DFT results

We ran r²SCAN+SOC on Ga1 N1 Zn3 in Pm-3m, #221 and found that its volume of the conventional unit cell (5 atoms) is 70.73 Å³.

When Al1 Ir6 Ti5 in Immm, #71 is calculated with PBEsol, the volume of the conventional unit cell (24 atoms) is 345.5 Å³.

We ran r²SCAN+U on Mg1 Mn1 O6 Ti2 in R3, #146 and found that its volume of the conventional unit cell (hexagonal axes) is 317.1 Å³ and its number of formula units Z is 3.

When MgSiF6 in R-3 is calculated with HSE06, the volume of the conventional unit cell (hexagonal axes, 24 atoms) is 286.3 Å³.

We ran r²SCAN on Mg1 O4 Ti2 in Cmcm, #63 and found that its volume of the conventional unit cell (28 atoms) is 273.0 Å³.

When Cd1 Hg3 Te4 in I-42m, #121 is calculated with PBEsol, the volume of the conventional unit cell is 550.5 Å³, the number of formula units Z is 2 and the volume per atom is 34.40 Å³.

When HfTaCo in Ima2 is calculated with r²SCAN, the volume of the conventional unit cell (Z = 4) is 196.0 Å³.

We ran r²SCAN+rVV10 on silver(I) iodide (AgI) in P63mc, #186 and found that its volume of the conventional unit cell (8 atoms) is 254.3 Å³.

When vanadium aluminum carbide MAX phase in P63/mmc, #194 is calculated with PBE, the volume of the conventional unit cell (8 atoms) is 96.14 Å³.

When GdIr4B4 in P42/n is calculated with PBE+U, the volume of the conventional unit cell is 234.0 Å³, the number of atoms in the cell is 18 and the volume per atom is 13.00 Å³.

We ran r²SCAN on Cr1 Nb1 Ru1 Ta1 in F-43m, #216 and found that its volume of the conventional unit cell (Z = 4) is 243.2 Å³ and its volume per atom is 15.20 Å³.

When cubic SRO in Pm-3m, #221 is calculated with HSE06, the volume of the conventional unit cell (Z = 1) is 60.07 Å³.

When Sc4Ru7Ge6 in Im-3m is calculated with r²SCAN, the volume of the conventional unit cell is 533.5 Å³, the number of atoms in the cell is 34 and the volume per atom is 15.69 Å³.

When Au4 Hf1 Sc1 in P4/mmm, #123 is calculated with HSE06, the volume of the conventional unit cell (6 atoms) is 110.0 Å³.

We ran r²SCAN on Ge1 Hf2 O6 in Imm2, #44 and found that its volume of the conventional unit cell is 200.7 Å³ and its number of atoms in the cell is 18.

When Ba1 Te8 Ti4 in R-3m, #166 is calculated with r²SCAN+rVV10, the volume of the conventional unit cell (hexagonal axes) is 1303 Å³, the number of formula units Z is 3 and the volume per atom is 33.40 Å³.

We ran r²SCAN+rVV10 on Al1 F32 Ge1 Li1 Mg1 Zn12 in P1, #1 and found that its volume of the conventional unit cell (48 atoms) is 536.6 Å³.

We ran PBEsol on Ba3 Hf1 O9 Zr2 in P4/mmm, #123 and found that its volume of the conventional unit cell (15 atoms) is 217.6 Å³.

When platinum ditelluride (PtTe2) in Pnnm, #58 is calculated with HSE06, the volume of the conventional unit cell (6 atoms) is 153.3 Å³.

When Mn3 Nb2 V1 in P4/mmm, #123 is calculated with MACE-MPA-0 (machine-learned potential), the volume of the conventional unit cell (6 atoms) is 82.02 Å³.

We ran revPBE+D3 on Heusler Ru2HfSn in Fm-3m, #225 and found that its volume of the conventional unit cell is 257.6 Å³ and its number of atoms in the cell is 16.

We ran r²SCAN-L on Al1 Ga1 In3 N5 in R3m, #160 and found that its volume of the conventional unit cell (hexagonal axes) is 414.1 Å³ and its number of formula units Z is 3.

When vanadium diarsenide (VAs2) in C2/m, #12 is calculated with r²SCAN, the volume of the conventional unit cell (12 atoms) is 192.1 Å³.

We ran PET-OMAD-S+D3(BJ) (machine-learned potential) on Hg2 P4 Pb1 Si1 in I-4, #82 and found that its volume of the conventional unit cell is 364.7 Å³ and its number of atoms in the cell is 16.

When Ba4 Hf1 O12 Sn3 in Im-3m, #229 is calculated with SevenNet-0 (machine-learned potential), the volume of the conventional unit cell (Z = 2) is 588.8 Å³.

When B1 zirconium mononitride is calculated with SevenNet-0 (machine-learned potential), the volume of the conventional unit cell is 98.34 Å³ and the number of atoms in the cell is 8.

When Fe1 Na1 O4 Ta1 in P4322, #95 is calculated with PBE+U, the volume of the conventional unit cell is 356.2 Å³ and the number of atoms in the cell is 28.

When DyAgSi in P-62m is calculated with r²SCAN, the volume of the conventional unit cell (Z = 3) is 178.4 Å³ and the volume per atom is 19.82 Å³.

We ran r²SCAN on C2 Cu1 Y1 in Amm2, #38 and found that its volume of the conventional unit cell (8 atoms) is 100.3 Å³.

We ran HSE06+D3 on strontium iodate (Sr(IO3)2) in P3, #143 and found that its volume of the conventional unit cell (9 atoms) is 146.2 Å³.

We ran r²SCAN on K2ThF6 in P-62m and found that its volume of the conventional unit cell is 142.4 Å³ and its number of atoms in the cell is 9.

When O1 Sn1 Sr1 in P4/mmm, #123 is calculated with r²SCAN, the volume of the conventional unit cell (Z = 2) is 133.4 Å³.